{"compound": "Ca5VP4", "space_group": "R-3m", "method": "r²SCAN", "net magnetic moment [μB/formula unit]": 0.00}
{"compound": "B1 ScN", "method": "HSE", "magnetic moment [μB/formula unit]": 0.00}
{"compound": "orthorhombic Al₅Cu₃Y₄", "space_group": "Amm2, orthorhombic", "method": "r²SCAN", "magnetic moment [μB per formula unit]": 0.00}
{"compound": "orthorhombic Ru₄Cu₃O₁₂", "space_group": "Cmmm, orthorhombic", "method": "r²SCAN", "net magnetic moment [μB per formula unit]": 0.00}
{"compound": "tetragonal Al₂Au₂Nd", "space_group": "P4/nmm, tetragonal", "method": "r²SCAN", "remark": "4f moments left out", "net moment m per formula unit [Bohr magnetons]": 0.00}
{"compound": "Hg(IO3)2", "space_group": "P3", "method": "GGA-PBEsol", "total magnetic moment per formula unit [μB]": 0.00}
{"compound": "rhombohedral SnCuO₃", "space_group": "R-3c, rhombohedral", "method": "r²SCAN+rVV10", "magnetic moment per formula unit [μB]": 0.00}
{"compound": "Gd2TeO6", "space_group": "P212121", "method": "r²SCAN", "remark": "the magnetic order is undecided", "net moment per formula unit [μB]": 0.00}
{"compound": "monoclinic OsLi₂O₅", "space_group": "Cm, monoclinic", "method": "r²SCAN+rVV10", "total spin moment [μB per formula unit]": 0.00}
{"compound": "tetragonal Ga₂PtRh₂IrMn₂", "space_group": "P-4m2, tetragonal", "method": "r²SCAN", "remark": "another spin order may be lower", "total magnetic moment [μB/formula unit]": 9.18}
{"compound": "tetragonal Ag₄CuCo₃", "space_group": "P4/mmm, tetragonal", "method": "mBEEF", "remark": "another spin order may be lower", "total magnetic moment [μB/formula unit]": 5.67}
{"compound": "monoclinic Fe₂CaO₄", "space_group": "P2₁/m, monoclinic", "method": "r²SCAN+U+rVV10", "magnetic moment per formula unit [μB]": 0.00}